We ran SOGGA on monoclinic NaAuTe2 in C2/m and found that its unit cell volume is 245.2 Å³ and its number of atoms in the cell is 8. We ran PBEsol on orthorhombic SnSiO4 in C2221 and found that its unit cell volume (24 atoms) is 389.9 Å³. We ran PBEsol on monoclinic Mg3Tl2Ga3 in C2/m and found that its cell volume (Z = 2) is 338.9 Å³. When MgCdO2 in Pm is calculated with BLYP, the unit cell volume is 178.9 Å³ and the number of formula units Z is 3. We ran r2SCAN on tetragonal CaMgPtGe2 in I-4m2 and found that its volume of the unit cell is 192.8 Å³, its number of formula units Z is 2 and its volume per atom is 19.28 Å³. We ran r2SCAN+D4 on trigonal V2MoO8 in P-3m1 and found that its unit-cell volume is 150.6 Å³, its number of formula units Z is 1 and its volume per atom is 13.69 Å³. When cubic CoAg in Pm-3m is calculated with PBE, the unit cell volume (2 atoms) is 28.87 Å³. We ran PET-OMAD-S (machine-learned potential) on monoclinic Mg3Pd4As in C2/m and found that its unit cell volume is 246.4 Å³, its number of formula units Z is 2 and its volume per atom is 15.40 Å³. We ran r2SCAN on monoclinic Ti2BiSbAs2 in Cm and found that its conventional cell volume (Z = 2) is 239.3 Å³. We ran LDA on LiInO2 in I41/amd and found that its unit cell volume (Z = 4) is 168.3 Å³ and its volume per atom is 10.52 Å³. When cubic Ti6In2O in Fm-3m is calculated with HSE06, the unit cell volume (36 atoms) is 572.6 Å³. When trigonal Ge2BiGaTe5 in P3m1 is calculated with rev-vdW-DF2, the volume of the unit cell (Z = 1) is 261.5 Å³.